DFT results

| Compound | Space group | Case | Functional | Linear specific heat coefficient γ [mJ/(mol K²)] |
|---|---|---|---|---|
| Cu2Co7Ni | P3m1 | at 20 GPa | PBEsol+DMFT | 94.60 |
| ordered NiSe1.5S0.5 | C2/m | C2/m-ordered, unlike-pair fraction 42% | PBEsol+DMFT | 3.555 |
| Pd3Ni7 | C2/m | (100) slab, film thickness 6.4 Å | PBEsol+DMFT | 369.3 |
| NbWMo | P3m1 | at 16 GPa | PBEsol+DMFT | 3.786 |
| Rh3Ni | Pm-3m | (111) slab, film thickness 8.6 Å | PBEsol+DMFT | 44.12 |
| La2MnCo3P4 | P-4m2 | - | PBEsol+DMFT | 16.50 |
| Nb2MoGe6 | C222 | (001) surface, 6.7 Å film | PBEsol+DMFT | 17.757 |
| Co2HfZr2S8 | C2/m | - | PBEsol+DMFT | 19.46 |
| Sr3Nb2TiO9 | P-3m1 | - | PBEsol+DMFT | 13.94 |
| TaCoAl5 | P4/mmm | - | PBEsol+DMFT | 9.373 |
| VRuIrGa | F-43m | - | PBEsol+DMFT | 19.960 |
| Ta2TiC3 | I4/mmm | - | PBEsol+DMFT | 4.584 |
| Fe4C3O | R-3m | - | PBEsol+DMFT | 72.912 |
| full-Heusler ZrCo2Ga | - | - | PBEsol+DMFT | 24.020 |
| MnFe | C2/m | - | PBEsol+DMFT | 8.132 |
| IrRh2Te3S6 | C2/m | - | PBEsol+DMFT | 8.12 |